First-principles data

corundum-type In2O3 (R-3c) | PW91 | unit cell volume (hexagonal axes, Z = 6) 404.6 Å³
intermetallic TaNb$_{2}$Al$_{9}$ (Fmmm) | PET-MAD-S 1.6 (machine-learned potential) | volume of the conventional unit cell 754.2 Å³ | number of formula units Z 4
IrRh3 (Pm-3m) | AM05 | cell volume V (Z = 1) 54.16 Å³
double perovskite Ba$_{2}$ZnMoO$_{6}$ | r2SCAN meta-GGA | unit cell volume (Z = 4) 533.6 Å³